Cu4OSe (space group #215)
functional: BLYP
unit cell volume: 114.5 Å³
number of atoms in the cell: 6
volume per atom: 19.09 Å³

Pt3S2Sn2 (space group #166)
functional: r2SCAN
unit cell volume (hexagonal axes): 429.0 Å³
number of atoms in the cell: 21
volume per atom: 20.43 Å³

Zr3Te2 (space group I4/mmm)
functional: optB86b-vdW
volume of the unit cell (Z = 2): 250.5 Å³

AuCl6InK2 (space group #225)
functional: PET-OMat-S (machine-learned potential)
unit cell volume: 1157 Å³
number of formula units Z: 4

MnO8Tc2 (space group #15)
functional: r2SCAN
volume of the conventional unit cell: 673.6 Å³
number of formula units Z: 4

CdCl4Na2 (space group #12)
functional: PBEsol
unit cell volume (14 atoms): 327.2 Å³
volume per atom: 23.37 Å³

CoGeMn (space group #194)
functional: PET-OMat-S (machine-learned potential)
conventional cell volume (Z = 2): 73.84 Å³

AlMgPt6 (space group #225)
functional: r2SCAN
unit cell volume: 477.0 Å³
number of formula units Z: 4
volume per atom: 14.91 Å³

Hf2O8WZr (space group #115)
functional: LDA
unit cell volume: 123.3 Å³
number of formula units Z: 1

NbS4V (space group #65)
functional: PBE
unit cell volume (Z = 2): 229.7 Å³
volume per atom: 19.15 Å³

Ba4CuGa4 (space group #137)
functional: r2SCAN
unit cell volume: 576.7 Å³
number of formula units Z: 2

Co5RuTaTi (space group #25)
functional: PBEsol
unit-cell volume: 93.95 Å³
number of atoms in the cell: 8

MgNY3 (space group #221)
functional: WC
cell volume V: 112.9 Å³
number of formula units Z: 1

HfI6In2 (space group #14)
functional: LDA
unit cell volume (Z = 2): 640.3 Å³

As3Ge2Hg2P (space group #7)
functional: r2SCAN
cell volume: 394.5 Å³
number of formula units Z: 2

AuNa3Te2 (space group #72)
functional: r2SCAN+rVV10
unit cell volume (Z = 4): 736.3 Å³

CoGa2Hf (space group #107)
functional: r2SCAN
cell volume V (Z = 20): 1188 Å³

F7LiNiV (space group #2)
functional: r2SCAN+U
unit cell volume: 220.2 Å³
number of atoms in the cell: 20

hexagonal ZnIn2S4 (space group P-3m1)
functional: HSE06+D3
cell volume V: 312.6 Å³
number of atoms in the cell: 14

SnSiO4 (space group P321)
functional: rigid-ion Morse (force field)
volume of the unit cell (12 atoms): 243.0 Å³

C3GePb4 (space group #115)
functional: LDA
cell volume V (8 atoms): 158.3 Å³

FeSiB (space group Pnnm)
functional: r2SCAN
volume of the conventional unit cell: 130.2 Å³
number of formula units Z: 4
volume per atom: 10.85 Å³

ordered Ta0.5Nb0.5Te4 (space group #89)
functional: PBEsol
unit-cell volume (10 atoms): 284.4 Å³
volume per atom: 28.44 Å³

CdS4Sc2 (space group #227)
functional: vdW-DF-cx
cell volume: 1224 Å³
number of atoms in the cell: 56

CaF6Ni (space group #148)
functional: r2SCAN
cell volume V (hexagonal axes): 306.7 Å³
number of atoms in the cell: 24
volume per atom: 12.78 Å³

Cu5GaAl4 (space group P4/mmm)
functional: SOGGA
cell volume (10 atoms): 129.9 Å³
volume per atom: 12.99 Å³

Br3PbTl (space group #62)
functional: r2SCAN
unit cell volume: 677.2 Å³
number of formula units Z: 4

GeLiNbO5 (space group #62)
functional: r2SCAN
cell volume V (Z = 4): 392.3 Å³

ClLi10N3 (space group #187)
functional: r2SCAN
unit cell volume: 177.2 Å³
number of formula units Z: 1

Be2S3TeZn2 (space group #8)
functional: SevenNet-0 (machine-learned potential)
unit cell volume (16 atoms): 305.1 Å³
volume per atom: 19.07 Å³

Na3Pb2NpS6 (space group C2/m)
functional: r2SCAN
unit cell volume: 582.0 Å³
number of formula units Z: 2
volume per atom: 24.25 Å³

zinc oxide (ZnO) (space group #216)
functional: PBE+D3
volume of the conventional unit cell (Z = 4): 98.05 Å³